Calculated properties

- CoGe2 (cobalt germanide) (space group No. 64): DFT (PBEsol) unit cell volume 337.4 Å³, number of formula units Z 8
- delafossite AgCoO2 (space group No. 166): r²SCAN+U cell volume V (hexagonal axes) 130.8 Å³, number of atoms in the cell 12
- Sr3W2O9 (strontium tungsten oxide) (space group No. 15): r2SCAN meta-GGA unit cell volume (Z = 4) 724.1 Å³
- Lu2CuAuSe4 (lutetium copper gold selenide) (space group No. 156): HSE06 hybrid DFT volume of the conventional unit cell (Z = 1) 192.2 Å³
- TiSi2C3 (space group P3m1): PET-OMat-S (machine-learned potential) volume of the unit cell 68.61 Å³, number of formula units Z 1
- cubic LaAlO3 (space group No. 221): DFT (PBEsol) unit-cell volume 53.82 Å³, number of atoms in the cell 5, volume per atom 10.76 Å³
- KTl2Pa3S8 (potassium thallium protactinium sulfide) (space group No. 160): r²SCAN+rVV10 unit cell volume (hexagonal axes, 42 atoms) 1316 Å³, volume per atom 31.33 Å³
- Mg2Cd3SSe4 (space group No. 160): r2SCAN meta-GGA conventional cell volume (hexagonal axes, 30 atoms) 812.2 Å³, volume per atom 27.07 Å³
- Ti3AlN (titanium aluminum nitride) (space group No. 221): r2SCAN meta-GGA unit cell volume 69.50 Å³, number of formula units Z 1
- YNiS3 (space group Pnma): DFT (PBEsol) cell volume V (Z = 4) 336.2 Å³
- BaCaTi2O6 (barium calcium titanium oxide) (space group No. 44): rigid-ion Morse (force field) (remark: doubtful) volume of the unit cell 243.1 Å³, number of formula units Z 2
- ZrVC (zirconium vanadium carbide) (space group No. 160): DFT (PBEsol) unit cell volume (hexagonal axes) 121.6 Å³, number of formula units Z 3, volume per atom 13.52 Å³
- In2PSb (space group No. 21): PET-OMat-S (machine-learned potential) unit cell volume 197.9 Å³, number of formula units Z 2
- Na2InSbI6 (space group No. 146): DFT (PBEsol) cell volume V (hexagonal axes) 1192 Å³, number of formula units Z 3
- CuPt-ordered In2PAs (space group No. 160): PBE+D3(BJ) unit-cell volume (hexagonal axes, 12 atoms) 327.6 Å³
- Ba6N3IBr2 (space group No. 164): r²SCAN+rVV10 unit cell volume 355.3 Å³, number of formula units Z 1